Compound; Symmetry; Method; Reaction energy ΔE_rxn for decomposition releasing Se(s) [eV per Se atom]; Mass fraction released as Se in the first step [%]
BaHgSe2; Pmc21; r²SCAN+rVV10; 0.63; 8.0